Q: What does r2SCAN give for the (1 1̄ 0) surface plane of ScHf₆TaGe₁₆ [P1]?
A: The adsorption energy of the undissociated H₂ molecule with the r²SCAN meta-GGA is -0.54 eV.

Task: estimate the r²SCAN with HSE06 band edges result for an Al_Sc center in Sc₂S₃ [C2/m] (2a site (0, 0, 0), most favorable growth conditions for the defect).
Answer: defect formation enthalpy with the Fermi energy at midgap 0.38 eV

Q: What does TASK give for Fr₂MnCl₄ [I4/mmm]?
A: The maximum site-projected spin moment is 4.629 μ_B.

Task: estimate the HSE06 result for the (1 0 0) surface plane of TlF [Pbcm] (Tl-terminated, with F beneath, from the bulk band edges).
Answer: valence band maximum below the vacuum level 6.02 eV